Within r2SCAN0, monoclinic B$_{4}$N$_{3}$P in Pm is found to have a cell volume (8 atoms) of 57.64 Å³. stephanite (Ag$_{5}$SbS$_{4}$) was studied in r²SCAN, where its cell volume (Z = 4) equals 850.1 Å³. Within RPBE, PdPt3 in Pm-3m is found to have a cell volume of 63.08 Å³, a number of atoms in the cell of 4 and a volume per atom of 15.77 Å³. KPO3 in R3m was studied in r²SCAN, where its cell volume (hexagonal axes, Z = 3) equals 247.4 Å³.